First-principles data

- arsenic in copper: DFT (r2SCAN) dγ_SF/dc -7.834 mJ/m² per at.%, solute-free stacking fault energy 51.074 mJ/m², excess volume per solute atom 5.120 Å3
- K2SiAsP (space group Ima2): MACE-MPA-0+D3(BJ) (machine-learned potential) formation energy from the elements -0.49 eV atom⁻¹